According to r2SCAN+rVV10, caesium tetrathiomolybdate (Pnma) has a shear modulus of 9 GPa and a Young's modulus of 23 GPa.

At the vdW-DF3-opt1 level, a CaNi$_{2}$Ga(10$\bar{1}$0) slab (P6$_{3}$/mmc) (3.5 Å thick film) (remark: doubtful: it includes the strain energy of another functional's geometry) shows a surface energy of 1.7 J/m2.

At the DFT-r2SCAN level, Eu3Co2H12 (P-3m1) shows a formation energy of -0.5 eV/atom.

At the r2SCAN+rVV10 shifted to the HSE06 gap level, Fr$_{2}$LaInCl$_{6}$ (Fm$\bar{3}$m) shows a refractive index at long wavelengths of 1.76, an electronic permittivity of 3.11, a refractive index at 589 nm of 1.81, a Abbe number of 22, an onset of direct absorption at 1 per μm of 4.00 eV and a calculated onset above band gap of 0.27 eV.

At the DFT-HSE06 level, 6H-BaTcO$_{3}$ (P6$_{3}$/mmc) shows a calculated band gap of 2.9 eV.

According to DFT-r2SCAN, Zr$_{3}$Zn$_{3}$Ga (Imm2) has a Neel temperature of 33 K, a mean field temperature of 63 K, a Curie Weiss temperature of -9.1 K and a magnon bandwidth of 59 meV.

At the HSE06, as a correction to r2SCAN+rVV10 level, the (010) surface of GeSi11C12 (Pm) shows a surface ionisation energy by HSE06 of 6.22 eV and a surface electron affinity by HSE06 of 3.15 eV.

At the DFT-r2SCAN level, RhSnS (P2$_{1}$/c) (T = 600 K) shows a median free path (heat carriers) of 59 nm, a median speed (heat carriers) of 2.8 km/s and a median lifetime (heat carriers) of 18 ps.

According to DFT-r2SCAN, Sc$_{3}$OsAl$_{3}$Si$_{2}$ (P$\bar{6}$2m) has an electrons per atom (filled shells, Sc 3d) of 1.9, a band centre from the Fermi level (filled shells, Sc 3d) of -2.18 eV, an electrons per atom (filled shells, Os 5d) of 7.3, a band centre from the Fermi level (filled shells, Os 5d) of -2.26 eV, an electrons per atom (filled shells, Al 3p) of 2.3 and a band centre from the Fermi level (filled shells, Al 3p) of -3.74 eV.

According to DFT-r2SCAN, sodium zinc orthophosphate (I$\bar{4}$) has a quadrupole coupling size (Zn) of 7.23 MHz, a highest NQR line (Zn) of 2.17 MHz, a field gradient Vzz (P) of 0.009 ×10²¹ V/m², a field gradient's asymmetry (P) of 0.00, a field gradient Vzz (O) of 9.25 ×10²¹ V/m² and a field gradient's asymmetry (O) of 0.32.

At the DFT-r2SCAN level, LaScPt$_{2}$Si$_{2}$ (P$\bar{3}$m1) shows a quadrupole coupling size (Sc) of 12.3 MHz, a highest NQR line (Sc) of 2.64 MHz, a field gradient Vzz (Si) of 3.63 ×10²¹ V/m² and a field gradient's asymmetry (Si) of 0.00.

According to r2SCAN+rVV10, K$_{2}$ScHBr$_{6}$ (P$\bar{1}$) has a band centre from the valence band top (filled shells, Br 4p) of -1.35 eV.

According to DFT-r2SCAN, Y$_{2}$ZrGaN (P4/mmm) has a field gradient Vzz (Ga) of -2.75 ×10²¹ V/m², a field gradient's asymmetry (Ga) of 0.00, a quadrupole coupling size (Ga) of 11.4 MHz, a highest NQR line (Ga) of 5.68 MHz, a field gradient Vzz (N) of -1.54 ×10²¹ V/m² and a field gradient's asymmetry (N) of 0.00.

According to DFT-HSE06, Cs$_{2}$Ho$_{2}$PaS$_{6}$ (C2/m) (remark: 4f levels left out) has a calculated band gap of 1.9 eV.

According to DFT-r2SCAN, LaRhAl$_{4}$Si$_{2}$ (P4/mmm) has a lattice constant a of 4.246 Å and a lattice constant c of 8.052 Å.

According to DFT-r2SCAN, InAlIrO$_{6}$ (P$\bar{3}$1c) has an electrons per atom (filled shells, In 5s) of 0.5, a band centre from the valence band top (filled shells, In 5s) of -5.82 eV, an electrons per atom (filled shells, In 5p) of 0.7, a band centre from the valence band top (filled shells, In 5p) of -4.35 eV, an electrons per atom (filled shells, Al 3p) of 0.6 and a band centre from the valence band top (filled shells, Al 3p) of -4.58 eV.

At the r2SCAN, for the best-conducting or the mean polarisation level, AlTi$_{4}$Si$_{2}$N$_{8}$ (P6$_{3}$mc) shows an energy of the lowest plasmon for the best-conducting or the mean polarisation of 1.90 eV.

At the r2SCAN+rVV10 with HSE06 band edges level, GaS/arsenene bilayer (remark: this method failed a lab check: barrier for holes) shows a hole barrier from the lower sheet into the upper of 1.17 eV.

At the PET-OMat-S (machine-learned potential) level, Pt5Rh (P4/mmm) shows a lowest optical phonon at the zone centre (negative if imaginary) of 49.00 cm⁻¹.

According to DFT-r2SCAN, Cs$_{2}$Cu(CO$_{3}$)$_{2}$ (C2/m) has an energy above hull of 7 meV/atom, a cohesive energy of 5.00 eV/atom and a density of 3.89 g/cm³.

At the r2SCAN+rVV10 level, RbLiPaBr$_{6}$ (P$\bar{3}$1c) shows a sizes of spin moments (with spin-orbit coupling, Pa) of 0.90 μB and a net spin moment (with spin-orbit coupling) of 0.94 μB per formula unit.

At the DFT-r2SCAN level, BaSr$_{12}$ (I4/m) shows a mean Bader basin volume (Ba) of 52.4 Å³ and a mean Bader basin volume (Sr) of 58.6 Å³.

According to DFT-r2SCAN, calcium magnesium tungstate (P2$_{1}$/c) (T = 300 K) has a lattice thermal conductivity of 5.1 W/(m K), an isotopically pure lattice thermal conductivity of 5.1 W/(m K), a lattice thermal conductivity in 100 nm grains of 3.6 W/(m K), a lattice thermal diffusivity of 1.9 mm²/s, an isochoric heat capacity of 2.75 MJ/(m³ K) and a heat capacity weighted anharmonic linewidth percent of frequency of 2.1.

According to DFT-r2SCAN, Ca$_{3}$Ag$_{8}$ (C2/m) has a plasma frequency of 5.06 eV, a rms Fermi velocity of 7.90 ×10⁵ m/s, a resistivity times mean free path of 15.8 ×10⁻¹⁶ Ω m², a lowest plasma frequency of 3.96 eV, a highest plasma frequency of 5.54 eV and a resistivity times mean free path along best axis of 13.3 ×10⁻¹⁶ Ω m².

According to r2SCAN with HSE06 band edges, crystalline Nb$_{3}$Au on amorphous HfO$_{2}$, interfacial oxygen 4.5 nm⁻² (remark: a learned potential made the glass; doubtful) has a hole barrier of 3.964 eV.

At the HSE06+SOC level, electrons in LaSnSbO₆ (P312) shows a Seebeck coefficient at 300 K (doping 1e+18 per cm³) of -386 μV/K, a Seebeck coefficient at 300 K (doping 1e+19 per cm³) of -197 μV/K and a Seebeck coefficient at 300 K (doping 1e+20 per cm³) of -61 μV/K.

At the DFT (LDA) level, Mg3CuZn2 (P4/mmm) shows a density of states within about 0.2 eV of the Fermi level of 0.309 states/eV per atom.

According to r2SCAN+rVV10, NaMoRe2O6 (P-1) has a density of 8.42 g/cm³, an energy above competing phases of 52 meV/atom and a cohesive energy of 5.85 eV/atom.

According to r2SCAN+U shifted to the HSE06 gap, Na$_{2}$Ni$_{3}$(PO$_{4}$)$_{2}$(OH)$_{2}$ (C2/m) has a refractive index at long wavelengths of 1.68, an electronic permittivity of 2.83, a refractive index at 589 nm of 1.70, a birefringence at long wavelengths of 0.006, a birefringence at 589 nm of 0.007 and a Abbe number of 57.

At the DFT-r2SCAN level, ScMo$_{3}$ (Immm) shows a bulk modulus of 184 GPa.

According to DFT-r2SCAN, NiAl$_{2}$ (I4/mcm) has a lattice constant a of 5.811 Å, a lattice constant c of 4.824 Å, a density of 4.594 g/cm³ and a mean distance to the nearest neighbour of 2.451 Å.

According to DFT-r2SCAN, Mg$_{2}$In$_{6}$Ga (C2/m) has a resistivity times mean free path along worst axis of 11.7 ×10⁻¹⁶ Ω m².